Ta3NbFe4Co4Ga4 (P-43m) by PET-OMat-S (machine-learned potential) -> cell volume 208.8 Å³, number of atoms in the cell 16
Nb by CHGNet 0.3.0 (machine-learned potential) -> cell volume (2 atoms) 36.93 Å³
orthorhombic Co2NiPt (Cmcm, no. 63) by r2SCAN -> cell volume 385.0 Å³, number of formula units Z 8, volume per atom 12.03 Å³
hexagonal Sc2CBr (P63/mmc, no. 194) by r2SCAN -> cell volume 135.8 Å³, number of formula units Z 2, volume per atom 16.97 Å³
dhcp Al (P63/mmc) by LDA -> cell volume 63.87 Å³, number of atoms in the cell 4
Nb5MoRu4 (P4/mmm) by SevenNet-l3i5 (machine-learned potential) -> cell volume 163.3 Å³, number of formula units Z 1
trigonal Ga4SeS3 (P3m1, no. 156) by PBE+D3(BJ) -> cell volume (8 atoms) 179.7 Å³
orthorhombic Pd5In2 (Pnma, no. 62) by r2SCAN -> cell volume (Z = 4) 453.6 Å³